Calculated properties

At the r2SCAN+U level, trigonal PdFeTeO₆ in P312 shows a conventional cell volume of 102.1 Å³ and a number of atoms in the cell of 9.